DFT results

Task: estimate the r2SCAN+rVV10 result for cubic LuLiK₂Cl₆ in Fm3̄m, no. 225.
Answer: electron DOS mass m_de 3.5 m_0, effective DOS N_c (T = 300 K) 1.7e+20 cm⁻³, energy offset of the second conduction band from the first 0.00 eV, effective mass of holes 1.9 m_0, m_h* (DOS) 7.8 m_0 and VB effective density of states at 300 K 5.4e+20 cm⁻³

Task: estimate the r2SCAN+rVV10 result for trigonal PbCe₂At₂ in P3̄m1, no. 164.
Answer: electron DOS mass m_de 1.2 m_0, effective DOS N_c (T = 300 K) 3.3e+19 cm⁻³, energy distance to the next-lowest conduction band with the same spin orientation 0.00 eV, effective mass of holes 32 m_0, m_h* (DOS) 19 m_0 and VB effective density of states at 300 K 2e+21 cm⁻³

Task: estimate the r2SCAN+U result for monoclinic MnK₃F₆ in P2₁/c, no. 14.
Answer: electron DOS mass m_de 11 m_0, effective DOS N_c (T = 300 K) 9.2e+20 cm⁻³, energy distance to the next-lowest conduction band with the same spin orientation 0.00 eV, separation between E_c↑ and E_c↓ 2.08 eV, effective mass of holes 10 m_0 and m_h* (DOS) 12 m_0

Task: estimate the r2SCAN+rVV10 result for hexagonal AgRbTe in P6₃/mmc, no. 194.
Answer: electron DOS mass m_de 0.14 m_0, effective DOS N_c (T = 300 K) 1.3e+18 cm⁻³, energy offset of the second conduction band from the first 0.50 eV, effective mass of holes 0.37 m_0, m_h* (DOS) 0.92 m_0 and VB effective density of states at 300 K 2.2e+19 cm⁻³